First-principles data

antipolar orthorhombic HfO2; DFT-r2SCAN; ΔE_hull 15 meV/atom; cohesive energy 7.80 eV per atom; density 10.55 g/cm^3; ΔEf with SOC -3.781 eV per atom [experimental value: HfO2 (monoclinic, P21/c): cohesive energy = 7.6959 eV per atom (0 K); HfO2 (phase not stated): formation enthalpy = -271.1 kcal/mol (298 K); HfO2 (tetragonal, P42/nmc): density = 10 g/cm³ (high-temperature form)]